First-principles data

With r2SCAN meta-GGA, we obtain for AgRh2Se4 (Fd-3m) a L* of 71, an a* coordinate in CIELAB color space of -1, a CIE b* of -5 and a metric chroma C*ab of 5. Calculations on Zr2TaB6 (P6/mmm) with r2SCAN meta-GGA yield a L* of 74, an a* coordinate in CIELAB color space of 3, a CIE b* of 0.00 and a metric chroma C*ab of 3. Calculations on Ca2Rh4ZnGe3 (P-4m2) with r2SCAN meta-GGA yield a L* of 80, an a* coordinate in CIELAB color space of 1, a CIE b* of 4 and a metric chroma C*ab of 4. With r2SCAN meta-GGA, we obtain for Ir3PdSn4 (P2/m) a L* of 79, an a* coordinate in CIELAB color space of 0.00, a CIE b* of 6 and a metric chroma C*ab of 6. With r2SCAN meta-GGA, we obtain for Sr2Mg3 (Fdd2) a L* of 88, an a* coordinate in CIELAB color space of 1, a CIE b* of 9 and a metric chroma C*ab of 9. With r2SCAN meta-GGA, we obtain for Mg3Cu4Ge2 (P-62m) a L* of 84, an a* coordinate in CIELAB color space of -3, a CIE b* of 11 and a metric chroma C*ab of 11. With r2SCAN meta-GGA, we obtain for TiTaWIr (F-43m) a L* of 84, an a* coordinate in CIELAB color space of 2, a CIE b* of 4 and a metric chroma C*ab of 4. With r2SCAN+rVV10, we obtain for La4Bi2PSe (P2/m) a L* of 65, an a* coordinate in CIELAB color space of -3, a CIE b* of -3 and a metric chroma C*ab of 4.